Calculated properties

We ran r²SCAN on chromium nickel carbide (CrNiC) (space group Pmm2) and found that its cell volume V is 163.1 Å³, its number of atoms in the cell is 18 and its volume per atom is 9.060 Å³.
We ran PBEsol on LaScPt2Zn intermetallic (space group I-4m2) and found that its unit cell volume (10 atoms) is 202.6 Å³.